Computed values

We ran r²SCAN+D4 on 1T-titanium(IV) telluride and found that its interlayer slip barrier per unit area is 2.74 meV/Å² and its energy barrier for interlayer sliding at the more resistant gap if two exist is 2.74 meV/Å².
We ran r²SCAN+rVV10 on 4Ha-niobium(IV) selenide and found that its interlayer slip barrier per unit area is 1.62 meV/Å² and its energy barrier for interlayer sliding at the more resistant gap if two exist is 1.91 meV/Å².
We ran r²SCAN+rVV10 on Ba2ZrN2 in P-3m1 and found that its interlayer slip barrier per unit area is 0.68 meV/Å² and its energy barrier for interlayer sliding at the more resistant gap if two exist is 0.68 meV/Å².
We ran r²SCAN+rVV10 on trigonal Al2Mg2S5 in P-3m1 and found that its interlayer slip barrier per unit area is 1.56 meV/Å² and its energy barrier for interlayer sliding at the more resistant gap if two exist is 1.56 meV/Å².
We ran r²SCAN+rVV10 on monoclinic Al2Te5 in C2/m and found that its interlayer slip barrier per unit area is 3.09 meV/Å² and its energy barrier for interlayer sliding at the more resistant gap if two exist is 3.09 meV/Å².
When NbTe5 in Cmcm is calculated with r²SCAN+rVV10, the interlayer slip barrier per unit area is 4.20 meV/Å² and the energy barrier for interlayer sliding at the more resistant gap if two exist is 4.20 meV/Å².
When trigonal Ga4In10Se21 in P31c is calculated with r²SCAN+rVV10, the interlayer slip barrier per unit area is 0.41 meV/Å².
We ran r²SCAN+rVV10 on monoclinic GdSbBr6 in C2 and found that its interlayer slip barrier per unit area is 1.06 meV/Å².